Simulation summary

triclinic C$_{10}$H$_{20}$CdN$_{10}$O$_{10}$ in P-1 by r²SCAN+rVV10 => cadmium 4d occupation number per atom 10, VBM-referenced center of mass of the occupied Cd 4d partial DOS -5.91 eV, carbon 2p occupation number per atom 2.3, VBM-referenced center of mass of the occupied C 2p partial DOS -5.71 eV, oxygen 2p occupation number per atom 4.9, VBM-referenced center of mass of the occupied O 2p partial DOS -3.73 eV